At the DFT (PBEsol) level, orthorhombic NiFeSi (Pnma) shows a magnetic moment of 1.49 μB per formula unit. At the r²SCAN+rVV10 level, rhombohedral EuCaAsCl (R3m) shows a net magnetic moment of 7.0 μB/formula unit. According to r²SCAN+rVV10, monoclinic Cs2Sb4S7 (C2/c) has a magnetic moment of 0.00 μB per formula unit. At the DFT (PBEsol) level, tetragonal NiRu5Ta2Ti2 (P4mm) (remark: another spin order may be lower) shows a total spin moment of 0.57 μB/formula unit. At the r²SCAN+rVV10 level, K2SnBi2 (Ibam) shows a net magnetic moment of 0.00 μB/formula unit. At the r²SCAN+rVV10 level, AgTe (Pnma) shows a total spin moment per formula unit of 0.00 μB. According to r2SCAN meta-GGA, Rh2VIn (Fm-3m) has a magnetic moment of 0.00 μB/formula unit. At the r2SCAN meta-GGA level, tetragonal Ru3CoCa2Ge4 (P-4m2) shows a net magnetic moment of 0.00 μB/formula unit. At the r²SCANh level, trigonal Ag3La12KGe4S28 (P3) shows a magnetic moment per formula unit of 0.00 μB. According to HSE06+D3(BJ), trigonal VSn3S7Te (P3m1) (remark: another spin order may be lower) has a magnetic moment of 1.25 μB per formula unit. According to r2SCAN meta-GGA, orthorhombic Rh5SrAs2 (Immm) has a total moment μ_tot of 0.00 μB per formula unit. According to r²SCANh, orthorhombic TaBi2YO7 (Imma) has a magnetic moment of 0.00 μB/formula unit. At the DFT-LDA level, GaSnTaO6 (P42nm) shows a total magnetic moment of 0.00 μB per formula unit. According to DFT (PBEsol), BaCeAuTe3 (Cmcm) (remark: another spin order may be lower) has a magnetic moment per formula unit of 0.99 μB. At the DFT (PBEsol) level, orthorhombic FeCrB2 (Cmcm) (remark: another spin order may be lower) shows a total moment μ_tot of 1.61 μB per formula unit. At the r2SCAN meta-GGA level, monoclinic PbCa3Se4 (P2/c) shows a net magnetic moment of 0.00 μB/formula unit.